BaBi2O4 in C2/m, no. 12, valence-band holes by r²SCAN + SOC => maximum S²σ/τ at 300 K 14 ×10¹⁰ W/(m K² s), maximum S²σ/τ at 600 K 17 ×10¹⁰ W/(m K² s), maximum S²σ/τ at 900 K 17 ×10¹⁰ W/(m K² s)
Ba3Ir3In in Cmcm, no. 63 by r²SCAN => bare plasma frequency ω_pl 2.21 eV, Fermi velocity v_F (rms) 3.12 ×10⁵ m/s, ρλ 35.8 ×10⁻¹⁶ Ω m², smallest intraband plasma frequency 1.60 eV, Drude plasma energy (maximum over directions) 2.57 eV, product of resistivity and electron mean free path along the most favourable axis 28.4 ×10⁻¹⁶ Ω m²
FeTi4(PO4)6 in C2 by r²SCAN+U => energy offset ΔE to the next same-spin valence band 0.00 eV, absolute energy difference between the majority- and minority-spin VBMs 0.77 eV
SrCoPuO5 in C2/c by r²SCAN+U => O 2p orbital occupancy per atom 4.8, occupied O 2p band center relative to the valence band maximum -2.85 eV
GaAlI4 in P212121 by Meep, on r²SCAN with the gap of HSE06 => wire-grid polarisation extinction ratio for 193 nm light 42.7 dB, wire-grid polarizer transmittance at 193 nm 28 %
C21H15FO2S in P21, no. 4 by r²SCAN+rVV10 => S 3p orbital occupancy per atom 2.8, occupied S 3p band center relative to the valence band maximum -5.12 eV, F 2p orbital occupancy per atom 5.3, occupied F 2p band center relative to the valence band maximum -6.41 eV
Fe2CoPtNi2 in P4mm, no. 99, -2.4% (110) biaxial strain by optB88-vdW => N(E) within ~0.2 eV of E_F 1.104 states/eV per atom, spin polarization near the Fermi level -60.59 %, largest local spin magnetic moment μ_spin 2.680 μB
FrAmCl6 in R-3m, no. 166 by r²SCAN+rVV10 => energy above the ground-state hull 89 meV/atom, D_calc 4.39 g/cc, energy of formation including the spin-orbit interaction -1.842 eV per atom
Sc4RuCuAgGa in R3m, no. 160, m/n superlattice, m = 1, n = 1 by GGA-PBEsol => N(E) within ~0.4 eV of E_F 0.613 states/eV per atom
Cd3AsBrCl2 in Pm, no. 6 by r²SCAN + SOC => spin splitting of the valence band 0.00 meV, α (VB spin splitting) 0.08 eV Å, spin-splitting energy ΔE (CB) 0.00 meV, CB spin-splitting coefficient α 0.09 eV Å
wurtzite aluminum nitride, interstitial hydrogen complexed with calcium substituting for aluminum by HSE => pairing energy (positive means attraction) for Ca_Al^0 + H_i^+ ⇌ (Ca_Al-H_i)^+ 1.10 eV, pairing energy (positive means attraction) for Ca_Al^- + H_i^+ ⇌ (Ca_Al-H_i)^0 1.63 eV, pairing energy (positive means attraction) for Ca_Al^- + H_i^- ⇌ (Ca_Al-H_i)^2- -0.25 eV
LiCa3Mg5P5S in P3m1 by HSE => cell volume per atom 21.1 A^3/atom
In(101) [I4/mmm]/GeS(100) [Pnma] by r²SCAN+rVV10 (remark: this method failed a lab check: work of separation) => work of separation per unit area 0.52 J m-2
W3MoTe2Se2S4 in P3m1 by r²SCAN+rVV10 => threshold photon energy ħω_ib for interband absorption 1.00 eV, solar absorptance α_s (opaque) 61 %, visible transmittance T_vis at a film thickness of 10 nm 34 %, width of the hyperbolic region 0.00 eV, mean imaginary part of the interband dielectric function from 800 to 2500 nm 1.3
Sn2PSe2 in R-3m, no. 166, +0.8% strain applied along the [11-20] axis by vdW-DF-cx => calculated band gap 0.00 eV
ZnGaAl in I4mm, no. 107 by r²SCAN => lightness in the CIE L*a*b* color space 95, a* value -1, yellowness (b*) -1, metric chroma C*_ab 2